Simulation summary

Task: estimate the GGA-PBEsol result for YPt4Ge3 (P4/mmm).
Answer: total magnetic moment 0.00 μB per formula unit

Q: What does PBE0 give for lead hexaferrite (PbFe12O19)?
A: The total magnetic moment is 20.00 μB per formula unit.

Task: estimate the HSE result for CsAgRuBrCl5 (P1) (remark: another spin order may be lower).
Answer: total magnetic moment 2.00 μB per formula unit

Task: estimate the r²SCAN result for Heusler FeCo2Ga.
Answer: total magnetic moment 5.16 μB per formula unit

Q: What does r2SCAN+U give for Na2ZnFe(PO4)2 (P21/c)?
A: The total magnetic moment is 0.00 μB per formula unit.

Q: What does r²SCAN give for Zr2Ti2BiSb (I4mm)?
A: The total magnetic moment is 0.00 μB per formula unit.

Task: estimate the r²SCAN result for MnNiS2O8 (P-3m1) (remark: another spin order may be lower).
Answer: total magnetic moment 7.00 μB per formula unit

Task: estimate the HSE result for PuF3 (P63/mmc).
Answer: total magnetic moment 5.0 μB per formula unit